Calculated properties

Ca5SeS4 in C2/m, interstitial H / r²SCAN with HSE06 band edges / (-/+) level relative to the valence band maximum 1.98 eV / (-/+) level's depth below the conduction band minimum 1.25 eV
AgBO2 in Cc, Cd_Ag center / HSE06 hybrid DFT / (-/+) level relative to the valence band maximum 1.46 eV / (-/+) level's depth below the conduction band minimum 1.31 eV
alpha-TiNI in Pmmn, interstitial Ti / HSE06 hybrid DFT (remark: further charges may be stable) / (3+/4+) level relative to the valence band maximum 0.46 eV / (3+/4+) level's depth below the conduction band minimum 0.08 eV / (2+/3+) level relative to the valence band maximum 0.50 eV / (2+/3+) level's depth below the conduction band minimum 0.05 eV / (+/2+) level relative to the valence band maximum 0.52 eV / (+/2+) level's depth below the conduction band minimum 0.02 eV
BaF10Zr2 in C2/c, Gd_Ba center / HSE06 hybrid DFT (remark: further charges may be stable; 4f levels left out) / (0/+) level relative to the valence band maximum 7.53 eV / (0/+) level's depth below the conduction band minimum 0.77 eV
Ca3SiO in Imma, N on O's site / HSE06 hybrid DFT / (-/0) level relative to the valence band maximum 0.00 eV / (-/0) level's depth below the conduction band minimum 0.59 eV
C12H16CaK2N12O16 in C2/m, V_O center, site 4h at 0 0.39 0.5 / r²SCAN+rVV10 with HSE06 band edges (remark: further charges may be stable) / (+/2+) level relative to the valence band maximum 1.16 eV / (+/2+) level's depth below the conduction band minimum 5.04 eV / (0/+) level relative to the valence band maximum 1.48 eV / (0/+) level's depth below the conduction band minimum 4.72 eV / (-/0) level relative to the valence band maximum 5.60 eV / (-/0) level's depth below the conduction band minimum 0.60 eV
C6H4N4O3Zn in P2_1/c, Cl_O center, site 4e at 0.29 0.55 0.7 / DD-RSH-CAM / (0/+) level relative to the valence band maximum 2.54 eV / (0/+) level's depth below the conduction band minimum 3.47 eV / (-/0) level relative to the valence band maximum 2.85 eV / (-/0) level's depth below the conduction band minimum 3.15 eV
scheelite-type O4VY, Mg_Y center / HSE06 hybrid DFT (remark: further charges may be stable) / (0/+) level relative to the valence band maximum 0.01 eV / (0/+) level's depth below the conduction band minimum 4.39 eV / (-/0) level relative to the valence band maximum 0.69 eV / (-/0) level's depth below the conduction band minimum 3.71 eV
LuNaS2 in R-3m, H_i center / r²SCAN with HSE06 band edges / (-/+) level relative to the valence band maximum 2.07 eV / (-/+) level's depth below the conduction band minimum 1.21 eV
SrBe3O4 in P-62c, interstitial H / HSE06 hybrid DFT / (-/+) level relative to the valence band maximum 3.17 eV / (-/+) level's depth below the conduction band minimum 2.56 eV
BaO9TeW2 in P2_1, O_i center / r²SCAN with HSE06 band edges (remark: further charges may be stable) / (+/3+) level relative to the valence band maximum 1.01 eV / (+/3+) level's depth below the conduction band minimum 3.60 eV / (0/+) level relative to the valence band maximum 1.23 eV / (0/+) level's depth below the conduction band minimum 3.39 eV / (2-/0) level relative to the valence band maximum 2.69 eV / (2-/0) level's depth below the conduction band minimum 1.92 eV
monoclinic HfO2, Lu_Hf–Sr_Hf center / HSE06 hybrid DFT (remark: the host may rearrange around Lu_Hf–Sr_Hf(-1)) / (3-/-) level relative to the valence band maximum 1.68 eV / (3-/-) level's depth below the conduction band minimum 4.01 eV
BaFPZn in P4/nmm, Al_Zn center / r²SCAN with HSE06 band edges (remark: further charges may be stable) / (0/+) level relative to the valence band maximum 1.21 eV / (0/+) level's depth below the conduction band minimum 0.01 eV
double perovskite O6SbSmSr2, vanadium replacing Sb / r²SCAN with HSE06 band edges (remark: further charges may be stable; 4f levels left out) / (0/2+) level relative to the valence band maximum 1.10 eV / (0/2+) level's depth below the conduction band minimum 4.53 eV / (-/0) level relative to the valence band maximum 3.30 eV / (-/0) level's depth below the conduction band minimum 2.33 eV / (2-/-) level relative to the valence band maximum 4.21 eV / (2-/-) level's depth below the conduction band minimum 1.42 eV
wurtzite AlN in P63mc, N vacancy / r²SCAN with HSE06 band edges / (2+/3+) level relative to the valence band maximum 0.85 eV / (2+/3+) level's depth below the conduction band minimum 4.75 eV / (+/2+) level relative to the valence band maximum 1.05 eV / (+/2+) level's depth below the conduction band minimum 4.55 eV / (0/+) level relative to the valence band maximum 4.27 eV / (0/+) level's depth below the conduction band minimum 1.33 eV
AsSiTe3 in R-3, I_Te center / HSE06 hybrid DFT (remark: further charges may be stable) / (-/+) level relative to the valence band maximum 1.00 eV / (-/+) level's depth below the conduction band minimum 0.03 eV
YF3 in P63/m, Zr on Y's site / r²SCAN with HSE06 band edges / (0/+) level relative to the valence band maximum 7.62 eV / (0/+) level's depth below the conduction band minimum 2.81 eV / (-/0) level relative to the valence band maximum 9.17 eV / (-/0) level's depth below the conduction band minimum 1.26 eV / (2-/-) level relative to the valence band maximum 9.54 eV / (2-/-) level's depth below the conduction band minimum 0.89 eV
amorphous SiO2, In on Si's site, mean over sites / HSE06 hybrid DFT (remark: this method failed its lab check; a learned potential made the glass; HSE06 spreads holes too much in silica) / (-/0) level relative to the valence band maximum 1.87 eV / (-/0) level's depth below the conduction band minimum 5.62 eV
ordered BeTe0.6Se0.4 in I-4m2, V_Te center, site 4f at 0 0.5 0.64 / DD-RSH-CAM (remark: further charges may be stable) / (+/2+) level relative to the valence band maximum 1.43 eV / (+/2+) level's depth below the conduction band minimum 1.53 eV / (0/+) level relative to the valence band maximum 1.55 eV / (0/+) level's depth below the conduction band minimum 1.40 eV / (2-/0) level relative to the valence band maximum 2.66 eV / (2-/0) level's depth below the conduction band minimum 0.29 eV
MgN2Sn in I-42d, H_i center / DD-RSH-CAM / (0/+) level relative to the valence band maximum 2.55 eV / (0/+) level's depth below the conduction band minimum 0.03 eV
As2CsSe3 in Pnma, F_Se center, site 8d at 0.12 0.51 0.34 / HSE06 hybrid DFT / (0/+) level relative to the valence band maximum 1.54 eV / (0/+) level's depth below the conduction band minimum 0.54 eV / (-/0) level relative to the valence band maximum 1.68 eV / (-/0) level's depth below the conduction band minimum 0.40 eV
hexagonal La2O3, Hf_La–Si_La center / HSE06 hybrid DFT (remark: the host may rearrange around Hf_La–Si_La(0)) / (0/2+) level relative to the valence band maximum 4.47 eV / (0/2+) level's depth below the conduction band minimum 0.83 eV
stannite CuGaSe4Zn2, H_i center / r²SCAN with HSE06 band edges / (-/+) level relative to the valence band maximum 1.24 eV / (-/+) level's depth below the conduction band minimum 0.56 eV
AgCuGeHgS4 in I-4, V_Ge center / r²SCAN with HSE06 band edges (remark: further charges may be stable) / (0/2+) level relative to the valence band maximum 0.46 eV / (0/2+) level's depth below the conduction band minimum 0.58 eV / (2-/0) level relative to the valence band maximum 0.88 eV / (2-/0) level's depth below the conduction band minimum 0.16 eV